Compound; Method; Result
I4/mmm Bi2O2Se(101) on P63mc ZnS(10-10) [4H polytype]; r2SCAN+rVV10 with HSE06 band edges; valence offset (film less substrate) 0.31 eV
P63/mmc InGaO3(11-20) on P63mc InN(11-20); r2SCAN+rVV10 with HSE06 band edges; "valence offset (film less substrate) -1.38 eV; conduction offset (film less substrate) 1.23 eV"